PBEsol+DMFT run on ordered Ta₀.₅Nb₀.₅CoSi₂ (P4̄m2) finished: Sommerfeld coefficient = 9.640 mJ/(mol K²)